Calculated properties

compound  symmetry  case  theory  remark  result
Ba₂SrCaNi  P4/mmm, no. 123  -  DFT-r2SCAN  -  net magnetization 0.00 Bohr magnetons per atom
ordered Sn₀.₅Ge₀.₅S  P2₁/m, no. 11  -  derived from AMSET without the carriers' screening of phonons (r²SCAN's bands fitted to HSE06's, with spin-orbit coupling), and from the phonons' Boltzmann equation (r²SCAN+rVV10)  -  maximum n-type thermoelectric figure of merit at 600 K (κ_L scaled from 300 K) 0.54
YSc3Zr2N6  C2/m  -  DFT-r2SCAN  -  Re ε_r at 633 nm wavelength -0.38; Im(ε) at 633 nm 0.68
half-Heusler LaPdBi  -  -  MS2  -  formation enthalpy -1.01 eV per atom
Ti₆PtIn  Pm-3, no. 200  -  DFT-r2SCAN  -  single-crystal elastic constant C11 227 GPa; single-crystal elastic constant C12 80.5 GPa; single-crystal elastic constant C44 57.6 GPa
BaZn(SO₄)₂  P-3, no. 147  -  DFT-r2SCAN  -  in-plane (ab) hole effective mass 3.6 m0; hole effective mass along c 2.6 m0
Ti4MoBi2  I4/mcm  -  DFT-r2SCAN  -  average partial charge on titanium by Bader partitioning 1.05 e; average partial charge on molybdenum by Bader partitioning -1.74 e; average partial charge on bismuth by Bader partitioning -1.23 e
Er₂Co₃Ge₅  C2/c, no. 15  -  DFT-r2SCAN  metallic, and in good metals electrons carry most of the heat  B/G 2.00; longitudinal sound velocity v_L 4.82 km s⁻¹; S-wave velocity V_S 2.64 km s⁻¹; Debye velocity 2.94 km s⁻¹; T_D 349 K; minimum phonon thermal conductivity 0.89 W/(m K)
PbInS₂Cl  P2₁/m, no. 11  -  DFT-HSE06  -  calculated band gap 2.31 eV
CsOsHCl₆  P-1, no. 2  -  r²SCAN+rVV10  -  formation enthalpy -1.07 eV per atom
EuGe2-type BaSi₂  -  -  SevenNet-0 (machine-learned potential)  doubtful: it relaxed to a cell whose proportions differ from the given one's by over 8%  lowest zone-center optical phonon frequency (negative if imaginary) 74.59 cm^-1
BeAl₂Ge₂O₈  I4₁/acd, no. 142  -  DFT-HSE06  -  calculated min. direct gap 5.66 eV
SrS2  I4/mcm  P on S's site  DD-RSH-CAM  further charges may be stable  (+/0) defect level above the top of the valence band 0.34 eV; (+/0) defect level below the bottom of the conduction band 2.66 eV; (0/-) defect level above the top of the valence band 0.97 eV; (0/-) defect level below the bottom of the conduction band 2.03 eV
K₂SCl₄I₂  I4/m, no. 87  -  DFT-HSE06  -  calculated band gap 1.95 eV
ordered Mg₀.₅Hg₀.₅S  Pmc2₁, no. 26  -  DFT-r2SCAN  -  band gap pressure coefficient 46.4 meV/GPa; calculated bandgap volume deformation potential α_V -2.71 eV; calculated slope of the minimum direct gap vs. ln(V/V_0) -2.71 eV; inverse volume compressibility 58.5 GPa
Sc₇Pt₂Te₂  Imm2, no. 44  -  DFT-r2SCAN  -  average Bader volume of Sc 13.6 Å^3; average Bader volume of Pt 38.8 Å^3; average Bader volume of Te 37.0 Å^3
ordered SnSe₀.₅S₁.₅  R-3m, no. 166  biaxial ε_∥ = -1.2%, (0001) plane  DFT-r2SCAN  -  lattice constant a 7.434 Å; unit-cell edge length c 18.12 Å; calculated density 4.739 g/cm3; ⟨d_NN⟩ 2.597 Å; minimum first-shell distance around Sn 2.579 Å; d_max from Sn to its first coordination shell 2.684 Å
CaY₂ZrO₆  R3, no. 146  -  SevenNet-0+D3(BJ) (machine-learned potential)  without LO-TO splitting  ω_max(Γ) 600 cm^-1
α-Al₂O₃  -  Si–Mg complex (SiAl–MgAl)  DFT-HSE06  -  binding energy (positive means attraction) for (Mg_Al-Si_Al)⁺ formed from Mg_Al⁰ + Si_Al⁺ 0.22 eV; binding energy (positive means attraction) for (Mg_Al-Si_Al)⁰ formed from Mg_Al⁻ + Si_Al⁺ 0.55 eV; binding energy (positive means attraction) for (Mg_Al-Si_Al)²⁻ formed from Mg_Al⁻ + Si_Al⁻ -0.07 eV
spinel CuFeCr₄S₈  -  -  r²SCAN+U and HSE06  signs depend on the cell's orientation  piezo constant e14 -0.03 C/m2
hexagonal FeInO₃  -  -  r²SCAN+U  -  principal EFG component V_zz at the Fe site -3.66 ×10²¹ V/m²; EFG asymmetry parameter η at the Fe site 0.44; principal EFG component V_zz at the In site 9.01 ×10²¹ V/m²; EFG asymmetry parameter η at the In site 0.01; magnitude of the In quadrupole coupling constant 168 MHz; highest In NQR frequency 28.0 MHz
SrZn₂AlSi  Imm2, no. 44  -  DFT-r2SCAN  -  formation enthalpy -0.36 eV per atom
Pt₂VO₆  P4₂/mnm, no. 136  temperature: 300  Boltzmann equation in PET-OMat, on a structure that the potential relaxed and DFT didn't  without scattering by spins  lattice contribution to the thermal conductivity along b at 300 K (Boltzmann transport, ML interatomic potential) 32.95 W/(m K); κ_L,c(300 K) from MLIP + phonon BTE 39.20 W/(m K)
Sc6C3S2  C2/m  -  DFT-r2SCAN  -  bulk modulus 110 GPa
Cs3Pd2Cl7  I4/mmm  -  r²SCAN+rVV10  -  net magnetization 0.00 Bohr magnetons per atom
La₃CrWO₆S₃  P6₃/m, no. 176  neutral W vacancy (VW), tungsten chemical potential at its upper limit  DFT-r2SCAN  -  formation enthalpy 13.80 eV
CoAsS  Pmn2₁, no. 31  -  PBEsol+DMFT  -  maximum PM-phase persistent d-shell moment 0.000 μ_B; maximum equal-time d-shell moment 1.322 μ_B
ordered Mg₀.₅Zn₀.₅Pt  P4/mmm, no. 123  -  DFT-r2SCAN  -  Re ε_r at 633 nm wavelength -7.3; Im(ε) at 633 nm 17
AgVAsO₆  C2/c, no. 15  T = 600 K  DFT-r2SCAN  -  cutoff frequency for 50% of the phonon heat transport in 100 nm grains 74 cm^-1; cutoff frequency for 90% of the phonon heat transport in 100 nm grains 210 cm^-1
MnPtCo₃Ni₃  Amm2, no. 38  biaxial ε_∥ = +1.5%, (010) plane  SevenNet-l3i5 (machine-learned potential)  -  V/N 11.8 A^3/atom
ZrTiGeS6  P3m1  -  r²SCAN+rVV10  -  calculated band gap 0.40 eV
crystalline Mo₃Tl on a-ZrO₂, interfacial oxygen 2 nm⁻²  -  -  r²SCAN with HSE06 band edges  a learned potential made the glass; doubtful  φ_Bp 3.681 eV